When B3Ta (space group No. 12) is calculated with r²SCAN, the permittivity at 633 nm (ε1) is -3.6 and the permittivity at 633 nm (ε2) is 19.

We ran r²SCAN on AgIn4 (space group I4/m) and found that its permittivity at 633 nm (ε1) is -39 and its permittivity at 633 nm (ε2) is 18.